Pt₈Sn [I4/mmm], (110) in-plane biaxial strain of -1.6% / GGA-PBEsol / V/N: 15.3 Å³/atom
delafossite YCuO₂ [R-3m], V_Cu, in the growth environment that most promotes this defect / r²SCAN with HSE06 band edges (remark: further charges may be stable) / E_f(q = -1, EF = E_VBM): 2.48 eV